DFT results

| Compound | Symmetry | System | Theory | Result | experiment |
|---|---|---|---|---|---|
| Nb5 Pb1 Se8 | C2/m | - | r²SCAN | theoretical density 7.31 g/cc; E_hull (compound itself excluded from the hull) 87 meV/atom; cohesive energy E_c 4.84 eV per atom; electronic density of states at the Fermi level N(E_F) 0.33 per eV per atom | - |
| Ti2CS | P63/mmc | +2% biaxial strain in the (0001) plane | GGA-PBEsol | bulk resistivity at room temperature 17.7 micro-ohm cm | unstrained Ti2CS (MAX phase, P63/mmc): resistivity 52 μΩ cm (300 K, residual resistivity ratio 2.3) |